DFT results

Task: estimate the r2SCAN+rVV10 result for monoclinic Nb₂PS₁₀Tl (No. 7).
Answer: elastic shear modulus 14.7 GPa, E 37.0 GPa, Poisson's ratio (μ) 0.26, calculated density 3.86 g/cm³, hydrostatic bulk modulus 22.9 GPa and AU 1.6

Task: estimate the r2SCAN meta-GGA result for monoclinic MoPt₄Rh₂ (No. 12).
Answer: elastic shear modulus 120 GPa, E 315 GPa, Poisson's ratio (μ) 0.31, calculated density 17.4 g/cm³, hydrostatic bulk modulus 279 GPa and AU 0.32